formula; space group; case; method; remark; result
ZnSiAsP; I2₁2₁2₁; Nd_Zn, in the growth regime where the defect forms most readily; r2SCAN with HSE06 band edges; -; "formation energy at the VBM for charge state +1 1.88 eV; formation energy at the VBM for charge state 0 3.49 eV; formation energy at the VBM for charge state -1 5.15 eV; formation energy at the VBM for charge state -2 7.57 eV"
SrCaMgSbAs; Cmc2₁; Li_Ca, in the growth regime where the defect forms most readily; r2SCAN+rVV10 with HSE06 band edges; -; "formation energy at the VBM for charge state 0 1.86 eV; formation energy at the VBM for charge state -1 1.91 eV"
Be₂Ge₂AsP₃; C2; Hᵢ, in the growth regime where the defect forms most readily; r2SCAN with HSE06 band edges; -; "formation energy at the VBM for charge state +1 1.18 eV; formation energy at the VBM for charge state -1 3.40 eV"
Ba2InO3F; P4/nmm; S on F's site, in the growth that favours it most; r2SCAN with HSE06 band edges; further charges may be stable; "formation energy at the VBM for charge state 0 2.01 eV; formation energy at the VBM for charge state -1 2.64 eV"
GeSb4S7; P21/m; S vacancy, site 2e at 0.54 0.25 0.32, in the growth that favours it most; r2SCAN+rVV10 with HSE06 band edges; further charges may be stable; "formation energy at the VBM for charge state +2 -0.60 eV; formation energy at the VBM for charge state +1 0.35 eV; formation energy at the VBM for charge state 0 1.25 eV; formation energy at the VBM for charge state -1 2.33 eV; formation energy at the VBM for charge state -2 3.17 eV"
anti-K2NiF4-type Ca₄Bi₂O; -; Li_Ca, 4c site (0, 0.5, 0), most favorable growth conditions for this defect; r2SCAN+rVV10 with HSE06 band edges; -; "formation energy at the VBM for charge state 0 0.72 eV; formation energy at the VBM for charge state -1 0.72 eV"
B-ditantalum pentoxide; -; As_O, 8f (0.11, 0.45, 0.97), growth conditions giving the lowest defect formation energy; r2SCAN with HSE06 band edges; further charges may be stable; "formation energy at the VBM for charge state +3 -6.31 eV; formation energy at the VBM for charge state +2 -2.37 eV; formation energy at the VBM for charge state 0 4.52 eV; formation energy at the VBM for charge state -1 8.02 eV"
Sc₂TeS₂; Immm; S_Te, in the growth regime where the defect forms most readily; r2SCAN+rVV10 with HSE06 band edges; -; formation energy at the VBM for charge state 0 0.38 eV
Zn2Sn2As3N; C2; N vacancy, in equilibrium with the phases into which the crystal would decompose; r2SCAN with HSE06 band edges; further charges may be stable; "formation energy at the VBM for charge state +1 0.11 eV; formation energy at the VBM for charge state 0 0.39 eV"
SrAs; P-62m; Se on As's site, site 4h at 1/3 2/3 0.21, in the growth that favours it most; r2SCAN+rVV10 with HSE06 band edges; further charges may be stable; "formation energy at the VBM for charge state +1 1.14 eV; formation energy at the VBM for charge state 0 0.91 eV; formation energy at the VBM for charge state -1 1.14 eV"
TbTaO4; C2/c; Co on Ta's site, in the growth that favours it most; r2SCAN with HSE06 band edges; -; "formation energy at the VBM for charge state +3 -0.19 eV; formation energy at the VBM for charge state +1 1.63 eV; formation energy at the VBM for charge state 0 2.59 eV; formation energy at the VBM for charge state -1 3.93 eV; formation energy at the VBM for charge state -2 6.38 eV"
K₆Na₃GaSb₄; P6₃/mmc; V_Sb, 2a site at x = 0, y = 0, z = 0, growth conditions giving the lowest defect formation energy; r2SCAN+rVV10 with HSE06 band edges; further charges may be stable; "formation energy at the VBM for charge state +3 0.59 eV; formation energy at the VBM for charge state +2 0.61 eV; formation energy at the VBM for charge state +1 1.30 eV; formation energy at the VBM for charge state 0 2.65 eV; formation energy at the VBM for charge state -3 7.31 eV"
Ba₂GaGeN; P2₁/m; Er_Ba, Wyck. 2e, frac. coords 0.2 0.25 0.96, defect's lowest-energy growth limit; r2SCAN+rVV10 with HSE06 band edges; -; "formation energy at the VBM for charge state +1 1.03 eV; formation energy at the VBM for charge state 0 1.40 eV"
MgTa₂Ir₃Sb₃; Cc; N_Sb, 4a site at x = 0.27, y = 0.42, z = 0.75, growth conditions giving the lowest defect formation energy; r2SCAN with HSE06 band edges; further charges may be stable; "formation energy at the VBM for charge state 0 6.74 eV; formation energy at the VBM for charge state -1 6.85 eV; formation energy at the VBM for charge state -3 8.08 eV; formation energy at the VBM for charge state -4 8.92 eV"
K₂MgH₄; I4/mmm; V_H, Wyckoff position 4e at (0, 0, 0.15), chemical potentials fixed by the host's decomposition products; r2SCAN with HSE06 band edges; -; "formation energy at the VBM for charge state +1 -1.99 eV; formation energy at the VBM for charge state 0 0.71 eV; formation energy at the VBM for charge state -1 4.87 eV"
NaZnP; P4/nmm; P_Zn, in the growth regime where the defect forms most readily; r2SCAN with HSE06 band edges; further charges may be stable; "formation energy at the VBM for charge state +3 1.33 eV; formation energy at the VBM for charge state +2 1.64 eV; formation energy at the VBM for charge state +1 2.03 eV; formation energy at the VBM for charge state 0 2.91 eV; formation energy at the VBM for charge state -1 3.05 eV; formation energy at the VBM for charge state -2 4.49 eV"
CsTa₃O₆(SeO₃)₂; P3̄m1; V_O, Wyckoff position 6i (0.49, 0.51, 0.82), at the chemical potential limit that most favours the defect; r2SCAN with HSE06 band edges; further charges may be stable; "formation energy at the VBM for charge state +2 -3.44 eV; formation energy at the VBM for charge state +1 -0.77 eV; formation energy at the VBM for charge state 0 1.71 eV"
MgZnO2; R-3m; Al on Zn's site, in the growth that favours it most; r2SCAN with HSE06 band edges; -; "formation energy at the VBM for charge state +1 -2.65 eV; formation energy at the VBM for charge state 0 1.80 eV"
YIn3S6; P21/m; interstitial H, in the growth that favours it most; r2SCAN with HSE06 band edges; -; "formation energy at the VBM for charge state +1 -0.28 eV; formation energy at the VBM for charge state 0 1.69 eV; formation energy at the VBM for charge state -1 4.21 eV"
CdAsP; I212121; Si on P's site, in the growth that favours it most; r2SCAN with HSE06 band edges; -; "formation energy at the VBM for charge state +2 1.85 eV; formation energy at the VBM for charge state +1 1.63 eV; formation energy at the VBM for charge state 0 2.05 eV; formation energy at the VBM for charge state -1 2.13 eV"
AsSF; P2₁/m; O_F, in the growth regime where the defect forms most readily; r2SCAN+rVV10 with HSE06 band edges; further charges may be stable; "formation energy at the VBM for charge state 0 1.02 eV; formation energy at the VBM for charge state -1 2.28 eV"
CuZn2AlSe4; I-42m; Zn on Cu's site, in the growth that favours it most; r2SCAN with HSE06 band edges; -; "formation energy at the VBM for charge state +1 -0.67 eV; formation energy at the VBM for charge state 0 1.55 eV; formation energy at the VBM for charge state -1 4.37 eV"
silicon oxide phosphate (Si₅O(PO₄)₆); R3̄; Cuᵢ, in the growth regime where the defect forms most readily; r2SCAN with HSE06 band edges; -; "formation energy at the VBM for charge state +2 -2.29 eV; formation energy at the VBM for charge state +1 -1.40 eV; formation energy at the VBM for charge state 0 3.93 eV; formation energy at the VBM for charge state -1 9.04 eV"
Mg₃CdTe₄; P4̄m2; V_Mg, Wyckoff 2f, x = 0.5, y = 0.5, z = 0.25, most favourable chemical potentials for this defect; r2SCAN+rVV10 with HSE06 band edges; -; "formation energy at the VBM for charge state +4 1.86 eV; formation energy at the VBM for charge state +3 1.27 eV; formation energy at the VBM for charge state +2 1.15 eV; formation energy at the VBM for charge state 0 2.46 eV; formation energy at the VBM for charge state -1 2.84 eV; formation energy at the VBM for charge state -2 4.18 eV"
Ba₂InGaO₅; Imma; In_Ba, in the growth regime where the defect forms most readily; r2SCAN with HSE06 band edges; -; "formation energy at the VBM for charge state +1 -0.46 eV; formation energy at the VBM for charge state -1 3.80 eV"
BaYAgSe₃; Cmcm; N_Se, 4c site (0, 0.08, 0.25), most favorable growth conditions for this defect; r2SCAN+rVV10 with HSE06 band edges; -; "formation energy at the VBM for charge state +1 4.13 eV; formation energy at the VBM for charge state 0 3.86 eV; formation energy at the VBM for charge state -1 3.89 eV"
Rb₃GePSe₇; P1̄; I_Se, Wyckoff position 2i (0.47, 0.48, 0.7), at the chemical potential limit that most favours the defect; r2SCAN+rVV10 with HSE06 band edges; -; "formation energy at the VBM for charge state +1 0.33 eV; formation energy at the VBM for charge state 0 1.36 eV; formation energy at the VBM for charge state -1 2.69 eV"
BaTa2O6; P-31m; Mo on Ta's site, in the growth that favours it most; r2SCAN with HSE06 band edges; further charges may be stable; "formation energy at the VBM for charge state +1 -2.34 eV; formation energy at the VBM for charge state -1 5.10 eV; formation energy at the VBM for charge state -2 9.87 eV"
half-Heusler DyNiBi; -; N_Bi, in the growth regime where the defect forms most readily; r2SCAN with HSE06 band edges; -; "formation energy at the VBM for charge state 0 4.95 eV; formation energy at the VBM for charge state -1 5.01 eV; formation energy at the VBM for charge state -2 5.26 eV; formation energy at the VBM for charge state -3 5.64 eV; formation energy at the VBM for charge state -4 6.04 eV"
AgAl₃As₂Te₂; P4̄m2; V_Te, in the growth regime where the defect forms most readily; r2SCAN+rVV10 with HSE06 band edges; further charges may be stable; "formation energy at the VBM for charge state +2 2.27 eV; formation energy at the VBM for charge state +1 1.63 eV; formation energy at the VBM for charge state 0 1.38 eV; formation energy at the VBM for charge state -1 2.13 eV; formation energy at the VBM for charge state -2 3.48 eV"
BaAgScSe₃; P2₁/m; Hᵢ, in the growth regime where the defect forms most readily; r2SCAN+rVV10 with HSE06 band edges; -; "formation energy at the VBM for charge state +1 1.00 eV; formation energy at the VBM for charge state 0 2.03 eV; formation energy at the VBM for charge state -1 2.60 eV"
RhSbP; P2₁/c; V_Rh, in the growth regime where the defect forms most readily; r2SCAN with HSE06 band edges; further charges may be stable; "formation energy at the VBM for charge state +1 3.80 eV; formation energy at the VBM for charge state 0 3.79 eV; formation energy at the VBM for charge state -1 4.16 eV; formation energy at the VBM for charge state -3 5.64 eV"